{"compound": "Ni3Al2Si", "space_group": "Cmmm", "method": "r2SCAN", "spectral reflectance R(λ) at 450 nm [%]": 46, "spectral reflectance R(λ) at 550 nm [%]": 47, "spectral reflectance R(λ) at 633 nm [%]": 49, "spectral reflectance R(λ) at 650 nm [%]": 51}
{"compound": "La2Cu3Zn", "space_group": "Fmmm", "method": "r2SCAN", "spectral reflectance R(λ) at 450 nm [%]": 42, "spectral reflectance R(λ) at 550 nm [%]": 65, "spectral reflectance R(λ) at 633 nm [%]": 78, "spectral reflectance R(λ) at 650 nm [%]": 80}
{"compound": "LaMg4Ga2", "space_group": "Cmmm", "method": "r2SCAN", "spectral reflectance R(λ) at 450 nm [%]": 67, "spectral reflectance R(λ) at 550 nm [%]": 62, "spectral reflectance R(λ) at 633 nm [%]": 63, "spectral reflectance R(λ) at 650 nm [%]": 63}
{"compound": "YAg7Zn5", "space_group": "Imm2", "method": "r2SCAN", "spectral reflectance R(λ) at 450 nm [%]": 64, "spectral reflectance R(λ) at 550 nm [%]": 75, "spectral reflectance R(λ) at 633 nm [%]": 78, "spectral reflectance R(λ) at 650 nm [%]": 78}